At the r2SCAN with spin–orbit coupling level, positive charge carriers (holes) in holmium arsenate (space group #141) shows a 600 K Seebeck coefficient when doped to 1e+18 carriers per cubic centimeter of 837 μV K⁻¹, a 600 K Seebeck coefficient when doped to 1e+19 carriers per cubic centimeter of 639 μV K⁻¹, a 600 K Seebeck coefficient when doped to 1e+20 carriers per cubic centimeter of 441 μV K⁻¹ and a 600 K Seebeck coefficient when doped to 1e+21 carriers per cubic centimeter of 247 μV K⁻¹. At the HSE06 with spin–orbit coupling level, positive charge carriers (holes) in low kalsilite (KAlSiO4) shows a 600 K Seebeck coefficient when doped to 1e+18 carriers per cubic centimeter of 799 μV K⁻¹, a 600 K Seebeck coefficient when doped to 1e+19 carriers per cubic centimeter of 601 μV K⁻¹, a 600 K Seebeck coefficient when doped to 1e+20 carriers per cubic centimeter of 403 μV K⁻¹ and a 600 K Seebeck coefficient when doped to 1e+21 carriers per cubic centimeter of 212 μV K⁻¹.